Calculated properties

crystal, symmetry, theory, "volume of the conventional unit cell (hexagonal axes, 21 atoms) [Å³]", volume per atom [Å³]
GaSiSbN4, R3, hybrid DFT (HSE06), 354.5, 16.88